Zr₄ZnSn (I422) / HSE (remark: doubtful: it includes the strain energy of another functional's geometry) / formation energy per atom: -0.34 eV atom⁻¹
CsMgFe₂I₈ (P1) / r²SCAN+U+rVV10 / magnitude of CQ(Mg): 1.49 MHz / highest-frequency Mg NQR line: 0.440 MHz
LaAg₃Se₃ (R3̄) / r²SCAN+rVV10 / n(Ag 4d) per atom summed over filled states: 9.8 / occupied Ag 4d band centre relative to the VBM: -3.62 eV / n(La 5d) per atom summed over filled states: 1.9 / n(La 4f) per atom summed over filled states: 0.2 / occupied La 4f band centre relative to the VBM: -1.16 eV / n(Se 4p) per atom summed over filled states: 4.8
AgInCr₂O₈·2H₂O (P1̄) / r²SCAN / V/N: 11.2 A^3/atom
CaAlF5 (P21/c), (011) surface, ending in F over 2 F and Al / r²SCAN / position of filled surface states above the valence band edge: 0.46 eV / energy of the lowest unoccupied surface state below the CBM: 0.59 eV / mean tensile surface stress (τ11 + τ22)/2: 1.2 N/m
SrCaZn₂Te₂O₁₀ (C2) / GGA-PBEsol / direction-averaged optical dielectric constant: 4.029 / isotropically averaged refractive index n(λ → ∞): 2.007
SbP4O12 (C2/c) / r²SCAN / calculated SOC-corrected band gap: 0.00 eV
Co2Ir (C2/m) / r²SCAN / magnetization M: 1.62 Bohr magnetons per atom
C₈H₁₂N₂NiO₄S (Pmc2₁) / r²SCAN+rVV10 / magnetic polarization J: 0.096 T
AgIn₅Te₈ (P4̄2m), at 600 K / r²SCAN+rVV10 / ω at 50% κph accumulation: 23 cm^-1 / ω at 90% κph accumulation: 51 cm^-1
Sc₆Si₂PSe₃ (C2/m) / r²SCAN (remark: metallic, and in good metals electrons carry most of the heat) / K/G: 1.50 / longitudinal wave speed cL: 6.30 km/s / vt: 3.75 km/s / vm: 4.15 km/s / TD: 453 K / theoretical minimum κL: 1.0 W/mK
amorphous Se-Te-As (24 at.% Te and 15 at.% As, balance Se) / r²SCAN+rVV10 / density: 4.723 g/cm^3 / Young's modulus E: 15.464 GPa / ⟨CN⟩: 2.243 / mean nearest-neighbour bond distance: 2.509 Å
Y₂Zn₂Ga (Cmmm) / r²SCAN / formation energy per atom: -0.48 eV atom⁻¹
Hf₄NiCuP₂ (Pm) / r²SCAN / N_5d(EF) of Hf in states/(eV·Hf atom): 0.87 / N_3d(EF) of Ni in states/(eV·Ni atom): 0.67 / N_3d(EF) of Cu in states/(eV·Cu atom): 0.17 / N_3p(EF) of P in states/(eV·P atom): 0.075
InGaPSb (P222₁), +1% biaxial strain in the (001) plane / GGA-PBEsol / ΔE vs. the undeformed cell: 1.347 meV per atom / average in-plane stress (tensile positive): 0.833 GPa
Sc3Au4Ge2Si2 (Immm) / r²SCAN / average Bader volume of Sc: 11.9 Å^3 / average Bader volume of Au: 21.9 Å^3 / average Bader volume of Ge: 22.5 Å^3 / average Bader volume of Si: 14.3 Å^3